Calculated properties

When ZrPdPtSiGe [C222] (1 + 1 superlattice) is calculated with r2SCAN meta-GGA, the reflectance at 589 nm is 50.60 %, the index of refraction n for 589 nm light is 2.958, the optical constant k at λ = 589 nm is 2.878, the index of refraction n for 193 nm light is 1.784 and the optical constant k at λ = 193 nm is 2.084.
We ran HSE06+BSE on tetragonal Ti2PbBaO6 [#99] (SL with (m, n) = (1, 1)) (remark: doubtful: differences from other cells or methods may come from unequal k-meshes, smearings or other settings) and found that its reflectance at 589 nm is 18.77 % and its index of refraction n for 589 nm light is 2.529.
We ran DFT (PBEsol) on orthorhombic CdAl5Fe [#40] and found that its reflectance at 589 nm is 62.98 %, its index of refraction n for 589 nm light is 4.831, its optical constant k at λ = 589 nm is 4.267, its index of refraction n for 193 nm light is 0.466 and its optical constant k at λ = 193 nm is 2.370.
When cubic Pt3PdGe8 [#221] (fixed PdPt3Sn8 cell) is calculated with DFT (PBEsol), the reflectance at 589 nm is 69.49 %, the optical constant k at λ = 589 nm is 3.921 and the optical constant k at λ = 193 nm is 2.217.
We ran DFT (PBEsol) on tetragonal Ga2Cu4HfSc [#123] and found that its reflectance at 589 nm is 66.64 %, its index of refraction n for 589 nm light is 1.806, its optical constant k at λ = 589 nm is 3.712, its index of refraction n for 193 nm light is 1.148 and its optical constant k at λ = 193 nm is 2.383.
We ran DFT-LDA on tetragonal ordered SrSi0.5Ge0.5O3 [#123] (SL with (m, n) = (1, 1)) and found that its reflectance at 589 nm is 13.93 %, its index of refraction n for 589 nm light is 2.191, its optical constant k at λ = 589 nm is 0.019, its index of refraction n for 193 nm light is 2.446 and its optical constant k at λ = 193 nm is 0.127.
We ran DFT-LDA on monoclinic Sn3TiSSe7 [#6] and found that its reflectance at 589 nm is 34.66 %, its index of refraction n for 589 nm light is 3.345, its optical constant k at λ = 589 nm is 1.264, its index of refraction n for 193 nm light is 1.250 and its optical constant k at λ = 193 nm is 2.474.
When InSbSeTe2 [R3m] (at 2 GPa) is calculated with rev-vdW-DF2, the reflectance at 589 nm is 60.43 %, the index of refraction n for 589 nm light is 4.537, the optical constant k at λ = 589 nm is 3.900, the index of refraction n for 193 nm light is 1.397 and the optical constant k at λ = 193 nm is 1.641.
We ran r2SCAN meta-GGA on tetragonal NiMnS2 [#115] and found that its reflectance at 589 nm is 41.74 %, its index of refraction n for 589 nm light is 2.522, its optical constant k at λ = 589 nm is 2.216, its index of refraction n for 193 nm light is 1.940 and its optical constant k at λ = 193 nm is 1.604.
When 1T-silicon ditelluride is calculated with rev-vdW-DF2, the reflectance at 589 nm is 33.51 %, the index of refraction n for 589 nm light is 2.848, the optical constant k at λ = 589 nm is 1.526, the index of refraction n for 193 nm light is 1.349 and the optical constant k at λ = 193 nm is 2.241.
We ran r2SCAN+D3(BJ) on Nb2MoWSe8 [Pm] (-2% biaxial strain in the (001) plane) (remark: doubtful: the cells may differ in a second way, such as a distortion that only some of them made, so their differences needn't come from the stated change) and found that its reflectance at 589 nm is 35.93 %, its index of refraction n for 589 nm light is 3.928, its optical constant k at λ = 589 nm is 0.488, its index of refraction n for 193 nm light is 1.768 and its optical constant k at λ = 193 nm is 2.207.
When monoclinic IrSeSO8 [#8] is calculated with r2SCAN+D3(BJ), the reflectance at 589 nm is 14.62 %, the index of refraction n for 589 nm light is 2.179, the optical constant k at λ = 589 nm is 0.320, the index of refraction n for 193 nm light is 1.747 and the optical constant k at λ = 193 nm is 0.770.
We ran HLE16 on orthorhombic ordered Ga0.5Al0.5Bi [#39] and found that its reflectance at 589 nm is 42.84 %, its index of refraction n for 589 nm light is 3.197, its optical constant k at λ = 589 nm is 2.181, its index of refraction n for 193 nm light is 0.822 and its optical constant k at λ = 193 nm is 1.891.
When cubic boron nitride (BN) [#216] (+3.6% shear deformation between [110] and [001]) is calculated with HSE06+BSE, the reflectance at 589 nm is 14.79 %, the index of refraction n for 589 nm light is 2.250, the index of refraction n for 193 nm light is 2.590 and the optical constant k at λ = 193 nm is 0.000. When unstrained BN (zincblende, F-43m) is measured, the refractive index is 2.117 (nominally at 540-590 nm).
When YZn2O6 [P-31m] (on the lattice of YMn2O6) is calculated with DFT (PBEsol), the reflectance at 589 nm is 61.79 %, the index of refraction n for 589 nm light is 1.307, the optical constant k at λ = 589 nm is 2.891, the index of refraction n for 193 nm light is 1.763 and the optical constant k at λ = 193 nm is 0.181.
When cubic Fe3MnN4 [#215] is calculated with AM05, the reflectance at 589 nm is 67.07 %, the index of refraction n for 589 nm light is 3.144, the optical constant k at λ = 589 nm is 4.584, the index of refraction n for 193 nm light is 1.252 and the optical constant k at λ = 193 nm is 1.706.